P4/nmm LaOCl(001) on top of I-42d MgGeP2(001) was studied in r²SCAN+rVV10, where its work of interfacial separation equals 0.494 J/m2, its minimum distance across the interface d_min equals 2.60 Å and its interfacial dipole energy equals -0.307 eV.

Fm-3m Co(100) on top of Fm-3m Fe3Si(100) was studied in r²SCAN+rVV10, where its work of interfacial separation equals 4.55 J/m2, its minimum distance across the interface d_min equals 2.29 Å and its contact potential Vc equals 0.208 eV.

Within r²SCAN+rVV10, Fdd2 TiP2S6(100) on top of Pna21 ZnGeN2(010) is found to have a work of interfacial separation of 0.650 J/m2, a minimum distance across the interface d_min of 1.64 Å and an interfacial dipole energy of -0.250 eV.

P6/mmm TaB2(10-12) on top of Cmce Ba2PdF6(100) was studied in r²SCAN+rVV10 (remark: this method failed a lab check: work of separation), where its work of interfacial separation equals 1.97 J/m2.

P42/n Hf3Ge(100) on top of P4/nmm SnO(001) was studied in r²SCAN+rVV10 (remark: this method failed a lab check: work of separation), where its work of interfacial separation equals 1.68 J/m2.

Within r²SCAN+rVV10, Fm-3m ZrO2(111) on top of Fm-3m PbS(100) is found to have a work of interfacial separation of 0.52 J/m2, a minimum distance across the interface d_min of 2.61 Å and an interfacial dipole energy of 0.71 eV.

C2/m TaSb2(10-1) on Fm-3m Ni(110) was studied in r²SCAN+rVV10, where its work of interfacial separation equals 2.54 J/m2, its minimum distance across the interface d_min equals 2.40 Å and its contact potential Vc equals 0.58 eV.

the Sc2Si2O7(111) (thortveitite type)–Co(0001) interface was studied in r²SCAN+rVV10 (remark: this method failed a lab check: a work of adhesion's change between two substrates), where its work of separation (WoS) equals 1.16 J/m2, its work of adhesion Wad (at most 2γ_metal) equals 1.16 J/m2 and its contact angle θ equals 123 degrees.

Within r²SCAN+rVV10, C2/m CoGe(110) on top of P21/m ZrS3(001) (remark: this method failed a lab check: work of separation) is found to have a work of interfacial separation of 1.56 J/m2.

P-3m1 La2O2Se(0001) on top of P63/mmc MoTe2(0001) was studied in r²SCAN+rVV10, where its work of interfacial separation equals 0.364 J/m2, its minimum distance across the interface d_min equals 3.19 Å and its interfacial dipole energy equals -0.132 eV.

Within r²SCAN+rVV10, Pnma ScAlO3(100) on F-43m CdS(110) is found to have a work of interfacial separation of 0.66 J/m2, a minimum distance across the interface d_min of 2.18 Å and an interfacial dipole energy of -0.62 eV.

Within r²SCAN+rVV10, F-43m AlAs(110) on top of Pnma ScAlO3(100) is found to have a work of interfacial separation of 0.912 J/m2, a minimum distance across the interface d_min of 1.78 Å and an interfacial dipole energy of 0.949 eV.

Within r²SCAN+rVV10, P4/nmm LaOBr(001) on P42/nmc ZrO2(001) is found to have a work of interfacial separation of 0.21 J/m2, a minimum distance across the interface d_min of 2.98 Å and an interfacial dipole energy of -0.21 eV.

Within r²SCAN+rVV10, Pm-3m ScAl3(100) on top of Pm-3m LaZn(110) is found to have a work of interfacial separation of 2.25 J/m2, a minimum distance across the interface d_min of 2.59 Å and a contact potential Vc of 1.22 eV.

Within r²SCAN+rVV10, P4/nmm TaMoN(001) on top of I4/mcm Fe2B(001) is found to have a work of interfacial separation of 2.50 J/m2, a minimum distance across the interface d_min of 1.51 Å and a contact potential Vc of -2.26 eV.

F-43m InP(110) on top of Imma BaPbO3(001) was studied in r²SCAN+rVV10, where its work of interfacial separation equals 2.45 J/m2 and its minimum distance across the interface d_min equals 1.58 Å.

Within r²SCAN+rVV10, R-3m TlBiS2(0001) on top of Fm-3m Rb2TeCl6(111) is found to have a work of interfacial separation of 0.153 J/m2, a minimum distance across the interface d_min of 3.58 Å and an interfacial dipole energy of 0.182 eV.

Pnnm NiSb2(101) on top of Fm-3m Ag(100) was studied in r²SCAN+rVV10, where its work of interfacial separation equals 1.53 J/m2, its minimum distance across the interface d_min equals 2.75 Å and its contact potential Vc equals 0.320 eV.

Pmc21 InGaN2(010) [wurtzite (10-10)] on top of Fdd2 Ba3P4(110) was studied in r²SCAN+rVV10, where its work of interfacial separation equals 1.52 J/m2 and its minimum distance across the interface d_min equals 1.79 Å.

Fd-3m Fe3O4(100) on top of Fm-3m GeTe(100) was studied in r²SCAN+rVV10 (remark: this method failed a lab check: work of separation), where its work of interfacial separation equals 1.05 J/m2.

I-42d ZnSnAs2(110) on top of Pnma CaH2(100) was studied in r²SCAN+rVV10, where its work of interfacial separation equals 0.939 J/m2, its minimum distance across the interface d_min equals 1.57 Å and its interfacial dipole energy equals 1.07 eV.

Within r²SCAN+rVV10, Fm-3m BaF2(110) on top of P3121 B2O3(01-11) is found to have a work of interfacial separation of 0.525 J/m2, a minimum distance across the interface d_min of 1.45 Å and an interfacial dipole energy of -1.69 eV.

Within r²SCAN+rVV10, Pm-3m YMg(100) on top of Pnma TiSi(110) is found to have a work of interfacial separation of 2.65 J/m2, a minimum distance across the interface d_min of 2.74 Å and a contact potential Vc of -1.06 eV.

Within r²SCAN+rVV10, P63/mmc InGaO3(0001) on top of R-3 La4Ti3O12(0001) is found to have a work of interfacial separation of 0.44 J/m2, a minimum distance across the interface d_min of 2.68 Å and an interfacial dipole energy of 0.65 eV.

Fm-3m LiH(100) on top of I4/mmm Ca4P2O(001) was studied in r²SCAN+rVV10, where its work of interfacial separation equals 0.546 J/m2, its minimum distance across the interface d_min equals 2.40 Å and its interfacial dipole energy equals 0.194 eV.

Cmc21 Y3GaO6(110) on top of P-3m1 Mg3Sb2(10-11) was studied in r²SCAN+rVV10, where its work of interfacial separation equals 1.09 J/m2, its minimum distance across the interface d_min equals 2.01 Å and its interfacial dipole energy equals -1.57 eV.

Fm-3m NaF(100) on top of P-4m2 HgCdTe2(100) [zincblende (110)], coincidence cell 4 was studied in r²SCAN+rVV10, where its work of interfacial separation equals 0.160 J/m2, its minimum distance across the interface d_min equals 2.41 Å and its interfacial dipole energy equals -1.29 eV.

Within r²SCAN+rVV10, I-4 Ni3P(110) on top of I-42m Cu2ZnGeS4(110) (remark: this method failed a lab check: work of separation) is found to have a work of interfacial separation of 1.07 J/m2.

Within r²SCAN+rVV10, P63/mmc Zr(0001) on top of I-42d CuInSe2(101) (remark: this method failed a lab check: work of separation) is found to have a work of interfacial separation of 2.79 J/m2.

Within r²SCAN+rVV10, F-43m ZnTe(110) on P212121 BaSiO3(001) is found to have a work of interfacial separation of 0.371 J/m2, a minimum distance across the interface d_min of 1.94 Å and an interfacial dipole energy of 1.86 eV.

Within r²SCAN+rVV10, P63/m Si3N4(11-20) on top of F-43m ZnTe(110) is found to have a work of interfacial separation of 1.17 J/m2, a minimum distance across the interface d_min of 1.94 Å and an interfacial dipole energy of 1.89 eV.

Fm-3m NaBr(100) on F-43m CdS(100) was studied in r²SCAN+rVV10, where its work of interfacial separation equals 0.532 J/m2, its minimum distance across the interface d_min equals 2.84 Å and its interfacial dipole energy equals -0.706 eV.